First-principles data

1. Eu<sub>4</sub>LuSn<sub>3</sub>S<sub>12</sub> (space group Pmc2<sub>1</sub>): r²SCAN PDOS(E<sub>F</sub>) of europium 5d orbitals per eV per atom of Eu 0.033, PDOS(E<sub>F</sub>) of europium 4f orbitals per eV per atom of Eu 3.87, PDOS(E<sub>F</sub>) of lutetium 5d orbitals per eV per atom of Lu 0.025, PDOS(E<sub>F</sub>) of lutetium 4f orbitals per eV per atom of Lu 0.00, PDOS(E<sub>F</sub>) of tin 5s orbitals per eV per atom of Sn 0.022, PDOS(E<sub>F</sub>) of tin 5p orbitals per eV per atom of Sn 0.005
2. Sr3PtGa2 (space group Pnma): r²SCAN PDOS(E<sub>F</sub>) of strontium 4d orbitals per eV per atom of Sr 0.55, PDOS(E<sub>F</sub>) of platinum 5d orbitals per eV per atom of Pt 0.29, PDOS(E<sub>F</sub>) of gallium 4s orbitals per eV per atom of Ga 0.021, PDOS(E<sub>F</sub>) of gallium 4p orbitals per eV per atom of Ga 1.21
3. Sr<sub>5</sub>Zn<sub>2</sub>Sn<sub>5</sub> (space group C2/m): r²SCAN PDOS(E<sub>F</sub>) of strontium 4d orbitals per eV per atom of Sr 0.24, PDOS(E<sub>F</sub>) of zinc 3d orbitals per eV per atom of Zn 0.010, PDOS(E<sub>F</sub>) of tin 5s orbitals per eV per atom of Sn 0.035, PDOS(E<sub>F</sub>) of tin 5p orbitals per eV per atom of Sn 0.53
4. YZr (space group Pbcm): r²SCAN PDOS(E<sub>F</sub>) of yttrium 4d orbitals per eV per atom of Y 0.75, PDOS(E<sub>F</sub>) of zirconium 4d orbitals per eV per atom of Zr 0.77